GePN3 (P21) / r2SCAN+rVV10 / cell volume per atom 11.8 Å³ per atom
SrNiSn2 (Cmcm) / r2SCAN / D(EF) with spin-orbit interaction 0.49 per eV per atom
Ba2Ca(BO3)2 (C2/m), Be on B's site / r2SCAN with HSE06 band edges (remark: further charges may be stable) / (−1/0) level relative to the valence band maximum 1.57 eV / (−1/0) level's depth below the conduction band minimum 4.33 eV
monoclinic Sr6Te5Se (C2/m), at 600 K / r2SCAN+rVV10 / phononic part of the thermal conductivity 2.9 W m-1 K-1 / phonon thermal conductivity of the isotopically pure crystal 3.0 W m-1 K-1 / phonon thermal conductivity for a grain size of 100 nm 2.3 W m-1 K-1 / phonon thermal diffusivity 2.6 mm²/s / volumetric heat capacity at constant volume 1.15 MJ/(m³ K) / heat-capacity-weighted phonon–phonon linewidth in per cent of frequency 2.6
monoclinic Sc5TiN6 (C2/m) / r2SCAN / formation energy from the elements -2.15 eV atom⁻¹
K2MgPuS4 (P2/m) / r2SCAN / effective DOS Nv (T = 300 K) 5.7e+19 cm^-3 / energy separation to the next valence band of the same spin 0.00 eV / energy offset to the valence-band maximum of the other spin channel 0.61 eV
InSb / r2SCAN+rVV10 / formation energy from the elements -0.20 eV atom⁻¹; vs experimental value: formation enthalpy = -30.5 kJ/mol, or -0.158 eV/atom (298.15 K)
CdSe(11-20) [P63mc]/RbLuO2(10-14) [R-3m] junction / r2SCAN+rVV10 with HSE06 band edges / ΔEv (CdSe relative to RbLuO2) 0.266 eV / ΔEc (CdSe relative to RbLuO2) -3.45 eV
monoclinic Mg4ZnCdAs4 (Cm) / r2SCAN / cell volume per atom 20.8 Å³ per atom
hexagonal V4SiSnC2 (P-6m2) / PET-MAD-S 1.6 (machine-learned potential) / cell volume per atom 12.3 Å³ per atom
monoclinic Ni3Cu (C2/m) / r2SCAN with spin–orbit coupling / magnetic hardness parameter 0.94 / theoretical limit of the magnetic energy product (BH)_max 58 kJ/m³ / spin magnetization 0.54 T
amorphous As28In19Te53 / r2SCAN with HSE06's shift (remark: a learned potential made the glass) / refractive index (1550 nm) 3.885
ZrPd3Au4 (Immm) / r2SCAN / volume-normalized absorption cross section of a small nanosphere in water (400–700 nm) 12 μm²/μm³ / volume-normalized absorption cross section of a small nanosphere in water (700–1350 nm) 4.7 μm²/μm³
hexagonal Hf3Ti2Si3B (P63/mcm) / r2SCAN / shear modulus 117 GPa / elastic modulus (E) 283 GPa
amorphous Ge14Sb14Se72 / r2SCAN (remark: a learned potential made the glass) / static dielectric constant ε0 12.217
monoclinic LiV6O13 (C2/m) / r2SCAN / magnetic Curie temperature 242 K / MFA critical temperature Tc 521 K / paramagnetic Curie–Weiss temperature 432 K / magnon band width 959 meV
tetragonal Cs2HfBr5I (I4mm), +1% biaxial strain in the (110) plane / MACE-MPA-0+D3(BJ) (machine-learned potential) / strain energy 0.571 meV atom⁻¹ / average of the two in-plane principal stresses (tension taken as positive) 0.234 GPa
monoclinic TaNb2VO10 (Cm), at 2 GPa / r2SCAN / lattice parameter along the a axis 7.576 Å / b-axis length 7.470 Å / unit-cell edge length c 6.870 Å / ρ 5.282 g cm⁻³ / average nearest-neighbor distance ⟨dNN⟩ 1.850 Å / smallest first-neighbour distance of niobium 1.865 Å
trigonal MgFeNpO6 (P-31c) / r2SCAN+U shifted to the HSE06 gap / refractive index at 589 nm (E ⊥ c) 2.56 / refractive index n in the crystallographic c direction at λ = 589 nm 2.45
orthorhombic Ti2Sn3O10 (Cmm2) / r2SCAN / ⟨V_Bader⟩(Ti) 6.9 Å³ / ⟨V_Bader⟩(Sn) 9.8 Å³ / ⟨V_Bader⟩(O) 12.8 Å³
tetragonal Mg2YRu2 (I4/mmm) / SevenNet-0 (machine-learned potential) / cell volume per atom 20.7 Å³ per atom
orthorhombic Cu2V2O7 (Pnma), temperature: 300 / r2SCAN+U / relative weight of four-phonon processes in the scattering of heat-conducting phonons at room temperature (r2SCAN+U Boltzmann transport) 20.5 % / MFP above which phonons contribute half of κL at room temperature from the Boltzmann transport equation with r²SCAN+U 20.0 nm
monoclinic PmCuMgSe3 (P21/m) / r2SCAN / formation energy from the elements -1.45 eV atom⁻¹
orthorhombic Rb2TlTiCl6 (Pmmn) / r2SCAN+U+rVV10 / E_hull 37 meV atom⁻¹ / ρ 3.31 g cm⁻³ / formation energy per atom including spin-orbit coupling -1.880 eV atom⁻¹